Computed values

We ran DFT (r2SCAN) on MgNiIn3 (P21/m) and found that its E above hull is 69 meV per atom, its E_coh is 2.82 eV atom⁻¹, its electronic density of states at the Fermi level N(EF) is 0.34 per eV per atom, its bare Sommerfeld coefficient is 4.05 mJ/(mol K²) and its mass per unit volume is 6.82 g/cm³.
When Sr3Ir2Ge4 (C2/m) is calculated with DFT (r2SCAN), the E above hull is 58 meV per atom, the E_coh is 4.57 eV atom⁻¹, the electronic density of states at the Fermi level N(EF) is 0.51 per eV per atom, the bare Sommerfeld coefficient is 10.80 mJ/(mol K²), the mass per unit volume is 7.48 g/cm³ and the ΔEf with SOC is -0.655 eV atom⁻¹.
When MoMn2Pd9 (P4/mmm) is calculated with DFT (r2SCAN), the E above hull is 11 meV per atom, the E_coh is 4.34 eV atom⁻¹, the electronic density of states at the Fermi level N(EF) is 0.60 per eV per atom, the bare Sommerfeld coefficient is 17.0 mJ/(mol K²) and the mass per unit volume is 10.82 g/cm³.
We ran DFT (r2SCAN) on Pt3Au2Ga8 (Cmmm) and found that its E above hull is 105 meV per atom, its E_coh is 3.98 eV atom⁻¹, its electronic density of states at the Fermi level N(EF) is 0.30 per eV per atom, its bare Sommerfeld coefficient is 9.2 mJ/(mol K²), its mass per unit volume is 11.28 g/cm³ and its ΔEf with SOC is -0.394 eV atom⁻¹.